First-principles data

- tetragonal Ir₂HfGa in P4/mmm, No. 123: r2SCAN quadrupole coupling size (Ga) 10.2 MHz, highest NQR line (Ga) 5.10 MHz
- Sr3Al2ZrO8 in P-3m1: r2SCAN quadrupole coupling size (Zr) 16.9 MHz, highest NQR line (Zr) 5.07 MHz